Compound, Space group, Method, Net moment [μB/formula unit]
B27 hafnium monoboride, -, r²SCAN+rVV10, 0.00
lutetium pyrosilicate (Lu₂Si₂O₇), P4₁2₁2, hybrid DFT (HSE06), 0.00
ZrIrPtNi, Pmmm, DFT (LDA), 0.00
Sr₂PbO₃, P-3m1, DFT (r2SCAN), 0.00
TlGaO2, R32, hybrid DFT (HSE06), 0.00
LiMnAs, Fddd, DFT (r2SCAN), 0.00
Ta₃Cr₃Ga₂, Pmm2, optB88-vdW, 0.00
germanium selenide (GeSe), Cc, optB86b-vdW, 0.00
Na2Hf6P3Te6, P-31m, r²SCAN+rVV10, 0.00
Zr₂AlN MAX phase, -, r²SCAN+rVV10, 0.00
Mn₂₁O₄₀, P1, r²SCAN+U, 59.00
KZnAs, P6₃/mmc, r²SCAN+rVV10, 0.00